DFT results

Formula & Space group & Functional & Remark & Result \\
\hline
AlZnAgF6 & P-31c & r2SCAN shifted to the HSE06 gap & - & refractive index extrapolated to infinite wavelength 1.46; ε_∞ 2.14; refractive index at 589 nm 1.47; static electronic birefringence 0.011; optical anisotropy Δn (589 nm) 0.011; Abbe value 82 \\
NiMgSr & Immm & DFT (r2SCAN) & - & ⟨V_Bader⟩(Sr) 22.8 Å³; ⟨V_Bader⟩(Mg) 17.8 Å³; ⟨V_Bader⟩(Ni) 34.7 Å³ \\
C9H4S4 & C2/c & r2SCAN+rVV10 & - & electron band mass 5.20 mₑ \\
Rb2AuH3 & C2/c & DFT (r2SCAN) & - & electron effective mass at 14° from the c axis 0.32 mₑ; conduction-band effective mass along b 0.68 mₑ; electron mass in a direction 14° away from the perpendicular to the b–c plane 0.73 mₑ \\
SnAs2 & Pbam & r2SCAN+rVV10 & - & E_form -0.05 eV atom⁻¹ \\
Sn5Ge3O8 & P4mm & LAK & doubtful: it includes the strain energy of another functional's geometry & E_form -1.32 eV atom⁻¹ \\
SrBaH2Cl2 & P4mm & DFT (r2SCAN) & - & ab-plane effective electron mass 0.50 mₑ; electron m* (∥ c) 0.83 mₑ \\
GaEuLiF6 & P-31c & r2SCAN shifted to the HSE06 gap & - & refractive index extrapolated to infinite wavelength 1.46; ε_∞ 2.15; refractive index at 589 nm 1.48; static electronic birefringence 0.008; optical anisotropy Δn (589 nm) 0.011; direct absorption edge (α = 1 μm⁻¹) 4.35 eV \\